We ran r2SCAN+rVV10 on CaRh(OH)Te2 [P3m1] and found that its magnetic moment is 0.00 μB/formula unit. We ran r2SCAN+U on Li3FeAl2O6 [C2/m] and found that its magnetic moment is 0.00 μB/formula unit. When YIn3Ir4O14 [R-3m] is calculated with AM05, the magnetic moment is 0.01 μB/formula unit. We ran r2SCAN+D4 on Hf3Se2 [I4/mmm] and found that its magnetic moment is 0.00 μB/formula unit. We ran DFT (r2SCAN) on divanadium hydride [Ibam] and found that its magnetic moment is 0.00 μB/formula unit. When BaLa2Ir [R-3m] is calculated with DFT (r2SCAN), the magnetic moment is 0.00 μB/formula unit. We ran DFT (r2SCAN) on L10 MnGa [P4/mmm] (remark: other calculations of this phase find no net moment) and found that its magnetic moment is 2.82 μB/formula unit. When KGdTe2 [R-3m] is calculated with DFT (r2SCAN) (remark: other calculations of this phase find no net moment), the magnetic moment is 7.0 μB/formula unit. We ran hybrid DFT (HSE06) on Bi2RuFeO6 [C2/m] (remark: another spin order may be lower) and found that its magnetic moment is 6.04 μB/formula unit. We ran hybrid DFT (HSE06) on Li2Bi2Nb2O9 [P-3c1] and found that its magnetic moment is 0.00 μB/formula unit. We ran DFT (PBE) on Nb3IrB4 [Pmmm] and found that its magnetic moment is 0.00 μB/formula unit. We ran r2SCAN+rVV10 on TbBi2O4Br [P4/mmm] (remark: 4f moments left out) and found that its magnetic moment is 0.00 μB/formula unit. We ran DFT (r2SCAN) on Sr2CrWO6 double perovskite [I4/m] and found that its magnetic moment is 2.0 μB/formula unit. When Na4SnO3 [Cc] is calculated with DFT (r2SCAN), the magnetic moment is 0.00 μB/formula unit. When Na2CoSnO4 [C2/m] is calculated with DFT (r2SCAN) (remark: another spin order may be lower), the magnetic moment is 3.00 μB/formula unit. When K2Ta4V2O13 [C2/m] is calculated with PBE+U, the magnetic moment is 0.00 μB/formula unit.